DFT results

Q: What does r2SCAN+rVV10 give for ordered WTe₀.₅Se₁.₅ in Pm, No. 6?
A: The C11 is 200 GPa, the C12 is 45.9 GPa, the C13 is 16.1 GPa, the C22 is 173 GPa, the C23 is 15.8 GPa and the C33 is 30.5 GPa.

Task: estimate the r2SCAN result for La3NiSn in P63/mmc.
Answer: small-sphere absorption in water over the 400–700 nm range 16 μm²/μm³ and small-sphere absorption in water over the 700–1350 nm range 5.5 μm²/μm³

Task: estimate the DD-PBE0 result for Na2LaO6I in R-3 (+2% biaxial strain in the (11-20) plane, other dimensions held).
Answer: theoretical direct gap Eg,dir 5.688 eV

Q: What does r2SCAN+D3(BJ)-ATM give for Br substituting for S in stannite Cu2HgGeS4 in I-42m (1 in 16)?
A: The substitutional energy is 1.05 eV.

Task: estimate the r2SCAN+rVV10 shifted to the HSE06 gap result for SrBi₂Se₄ in Cmcm, No. 63.
Answer: theoretical absorption onset relative to the band gap 0.28 eV, lowest photon energy with direct absorption coefficient α_dir ≥ 10 μm⁻¹ 2.06 eV, coefficient of direct absorption for 589 nm light 11 per μm and ideal solar cell efficiency η (thickness L = 0.5 μm, direct absorption) 26.2 %

Q: What does HSE06 give for AuScO₂ in R3̄m, No. 166?
A: The theoretical energy gap is 2.95 eV.

Q: What does r2SCAN+D3(BJ)-ATM give for NbMoC₂ in P6̄m2, No. 187?
A: The mean atomic volume is 10.9 Å^3/atom.

Q: What does DSH give for ordered In₀.₄Al₀.₆P₀.₈Sb₀.₂ in R3m, No. 160 ((112̄0)-plane biaxial strain: -1%)?
A: The theoretical energy gap is 1.25 eV.

Task: estimate the HSE06 result for In on Hf's site next to Sc on Hf's site in monoclinic HfO2 in P21/c (remark: the host may rearrange around In_Hf–Sc_Hf(+1); the host may rearrange around In_Hf(+1)).
Answer: E_bind for (In_Hf–Sc_Hf)⁺¹ formed from In_Hf⁺¹ + Sc_Hf⁰ (positive if bound) 0.22 eV

Q: What does r2SCAN give for CaAg₂SiF₈ in P2/m, No. 10?
A: The Ag 4d electron count per atom (filled states) is 9.9, the band center ε_4d − E_VBM of occupied Ag states is -1.02 eV, the Si 3p electron count per atom (filled states) is 0.6, the band center ε_3p − E_VBM of occupied Si states is -7.15 eV, the F 2p electron count per atom (filled states) is 5.7 and the band center ε_2p − E_VBM of occupied F states is -4.50 eV.

Q: What does r2SCAN + spin-orbit coupling give for BiTeSe in C2/m (remark: The undoped crystal's own electrons and holes change the coefficient by 10 μV/K or more up to 10¹⁹ per cm³ at 600 K and up to 10²⁰ at 900 K, and the second set's often at heavier doping and lower temperature too. Those values hang on the gap, and on giving electrons and holes the same relaxation time. r2SCAN usually makes a gap too narrow. HSE06 gives these bands a gap of 0.33 eV)?
A: The thermoelectric power of the undoped crystal at 300 K is 96 uV/K, the thermoelectric power of the undoped crystal at 600 K is 34 uV/K and the thermoelectric power of the undoped crystal at 900 K is -4 uV/K.

Q: What does r2SCAN give for Mg2Ir in I4/mmm?
A: The electric field gradient (EFG) Vzz at magnesium nuclei is 0.81 ×10²¹ V/m², the quadrupole asymmetry parameter for magnesium is 0.00, the magnitude of e²qQ/h at the Mg site is 3.91 MHz and the position of the highest-frequency peak in the magnesium NQR spectrum is 1.17 MHz.